When Cs2 Pd1 Se8 (I41/acd) is calculated with r2SCAN-L, the cell volume is 3048 Å³ and the number of formula units Z is 8. When rock-salt terbium arsenide is calculated with DFT (r2SCAN), the conventional cell volume (Z = 4) is 200.1 Å³. When Ga5 Pt11 (P2/m) is calculated with DFT (r2SCAN), the unit cell volume is 238.6 Å³ and the number of atoms in the cell is 16. We ran DFT (r2SCAN) on half-Heusler LiGaSi and found that its unit cell volume is 197.9 Å³ and its number of formula units Z is 4. We ran rMS-RPBEl on Li1 S2 (P21/c) and found that its volume of the unit cell is 268.5 Å³ and its number of formula units Z is 4. When BaSiTe3 (P-1) is calculated with DFT (r2SCAN), the unit cell volume (Z = 2) is 375.8 Å³. We ran DFT (r2SCAN) on Ba2 Ge1 P4 Si1 (I-4) and found that its volume of the conventional unit cell is 405.1 Å³ and its number of formula units Z is 2. We ran DFT (r2SCAN) on zinc-blende hafnium carbide and found that its volume of the unit cell (8 atoms) is 127.5 Å³.